First-principles data

Formula, Symmetry, Method, Result
CdTiGa₂, P4/mmm, PET-MAD-S 1.6 (machine-learned potential), conventional cell volume (Z = 1) 67.35 Å³
Ti₃CuAu₂, Pmma, DFT-r2SCAN, conventional cell volume 192.1 Å³; number of formula units Z 2; volume per atom 16.01 Å³
LaTcSi, P4/nmm, DFT-r2SCAN, conventional cell volume (Z = 2) 131.9 Å³
rocksalt tin telluride, -, vdW-DF-cx, conventional cell volume (Z = 4) 257.9 Å³
Mo9Se11, Cmcm, DFT-r2SCAN, conventional cell volume 1785 Å³; number of atoms in the cell 80; volume per atom 22.31 Å³
BC8 germanium, -, DFT-PBEsol, conventional cell volume 335.6 Å³; number of atoms in the cell 16
AgBe₂InSe₄, I4̄, DFT-HSE06, conventional cell volume (Z = 2) 348.2 Å³
CrNbZn₄, F4̄3m, DFT-PBEsol, conventional cell volume (24 atoms) 331.4 Å³
Ti₆BSi₂, P6̄2m, PET-OMAD-S (machine-learned potential), conventional cell volume 128.5 Å³; number of formula units Z 1; volume per atom 14.28 Å³
M'-type yttrium tantalate, -, SevenNet-0 (machine-learned potential), conventional cell volume (12 atoms) 152.6 Å³
beryllium telluride, P4₂/mnm, r2SCAN+D3(BJ), conventional cell volume (Z = 4) 186.4 Å³
CaAl3GeS5, P-3m1, DFT-r2SCAN, conventional cell volume (20 atoms) 454.6 Å³; volume per atom 22.73 Å³
KSrCl₃, R3c, r2SCAN+rVV10, "conventional cell volume (hexagonal axes, Z = 6) 974.1 Å³"
KB₂C₆, Amm2, DFT-PBE, conventional cell volume 252.8 Å³; number of atoms in the cell 18; volume per atom 14.04 Å³
K₂RbBiF₆, R3, SevenNet-l3i5 (machine-learned potential), "conventional cell volume (hexagonal axes, 30 atoms) 656.5 Å³"
NbZn₂, I4/mmm, DFT-PBEsol, conventional cell volume 89.22 Å³; number of atoms in the cell 6
ordered In₀.₂₅Al₀.₇₅As₀.₂₅Sb₀.₇₅, P3m1, DFT-r2SCAN, conventional cell volume (8 atoms) 232.8 Å³; volume per atom 29.10 Å³
Gd₂FeH₆, Fm3̄m, DFT-r2SCAN, conventional cell volume 343.4 Å³; number of atoms in the cell 36; volume per atom 9.540 Å³
SrCuIn5, P4/nmm, DFT-r2SCAN, conventional cell volume (14 atoms) 366.8 Å³
quartz-type germanium dioxide, -, DFT (LDA), conventional cell volume 116.2 Å³; number of atoms in the cell 9
Zr₂Nb₄C₃N₃, P3m1, MACE-MPA-0 (machine-learned potential), conventional cell volume (12 atoms) 138.1 Å³
Ba₂CuAg₃O₄, C2/m, DFT-PBEsol, conventional cell volume (Z = 2) 349.8 Å³; volume per atom 17.49 Å³
PdSnTe, P2₁3, r2SCAN+rVV10, conventional cell volume (Z = 4) 279.6 Å³
CoTiN₂, P3m1, DFT-r2SCAN, conventional cell volume 40.40 Å³; number of atoms in the cell 4; volume per atom 10.10 Å³